First-principles data

Compound, Space group, System, Method, Energy of cleavage [J m⁻²]
ScInTe3, Cmc21, "sheet, 1 layer", rVV10, 0.35
Sb2SeTe2, "P2_1/m, #11", "isolated sheet, 2-layer", PET-MAD-S 1.6+D3(BJ) (machine-learned potential), 0.33
NbWSSe3, Pmn21, "sheet, 4 layers", r²SCAN+D3(BJ), 0.51
ZnIn2Se4, P3m1, "sheet, 2 layers", rVV10, 0.56